{"formula": "monoclinic Be3Ga4Si3B2N12", "sg": "Pc", "xc": "HSE06", "cell volume [Å³]": 419.5, "number of formula units Z": 2}
{"formula": "monoclinic Ge2STe", "sg": "Pm", "xc": "PBE", "cell volume [Å³]": 104.7, "number of formula units Z": 1}